Computed values

## TiC(100) covered by Zr3GeO8(001)
r2SCAN+rVV10 results
remark: this method missed its lab check
static permittivity of the film's bulk crystal along the normal: 15.7
electronic permittivity of the film's bulk crystal along the normal: 4.56